Computed values

Sc6Ni2RuIr3 (space group C2/m) by PBEsol (remark: doubtful: it relaxed to a cell whose proportions differ from the given one's by over 8%) → formation energy -0.79 eV/atom